First-principles data

V₂InLuO₈ (I4̄m2, tetragonal)
functional: MS0
cell volume: 303.5 Å³
number of atoms in the cell: 24

half-Heusler MgCuSb (F-43m)
functional: DFT-PBEsol
cell volume: 233.9 Å³
number of formula units Z: 4

BiSn7F32 (P4/mmm)
functional: optB86b-vdW
cell volume (Z = 1): 546.8 Å³

YBiAl2O6 (P21/m)
functional: DFT-r2SCAN
cell volume (Z = 2): 210.2 Å³
volume per atom: 10.51 Å³

cubic GeTe (Fm-3m)
functional: DFT-PBEsol
cell volume (8 atoms): 206.2 Å³
volume per atom: 25.77 Å³

SnMnCa (P4/nmm, tetragonal)
functional: DFT-PBEsol
remark: not the ground state
cell volume: 142.5 Å³
number of formula units Z: 2
volume per atom: 23.75 Å³

L12 InAg₃
functional: DFT (LDA)
cell volume (Z = 1): 68.86 Å³
volume per atom: 17.21 Å³

CuAg (P6/mmm)
functional: DFT-PBEsol
cell volume: 96.68 Å³
number of atoms in the cell: 6

SnCdCu₂Se₄ (Fmm2, orthorhombic)
functional: r2SCAN-L
cell volume: 797.0 Å³
number of atoms in the cell: 32

Zr₃MgLa₂Ba₂O₁₂ (P1, triclinic)
functional: DFT-r2SCAN
cell volume (Z = 1): 281.6 Å³

InAlPSb (P3m1)
functional: SCAN
cell volume: 108.5 Å³
number of formula units Z: 1
volume per atom: 27.12 Å³

Pd4Mg3Al (I4/mmm)
functional: HISS+SOC
cell volume (Z = 2): 245.6 Å³

YScO₃ (R3̄c, rhombohedral)
functional: SevenNet-l3i5 (machine-learned potential)
cell volume (hexagonal axes, Z = 6): 433.5 Å³

Ga₂TiCs₂As₄ (P4₂/mcm, tetragonal)
functional: DFT-r2SCAN
cell volume: 522.4 Å³
number of formula units Z: 2
volume per atom: 29.02 Å³

Ca2Rh2Tl3 (C2/m)
functional: DFT-r2SCAN
cell volume: 322.3 Å³
number of formula units Z: 2

TlCd₈Ag₂La (R3̄m, rhombohedral)
functional: DFT-r2SCAN
cell volume (hexagonal axes, Z = 9): 2451 Å³
volume per atom: 22.69 Å³